DFT results

HfSnO4 in P21212 by PBEsol (remark: doubtful: the cells may differ in a second way, such as a distortion that only some of them made, so their differences needn't come from the stated change) → unit cell volume 144.3 Å³, number of formula units Z 2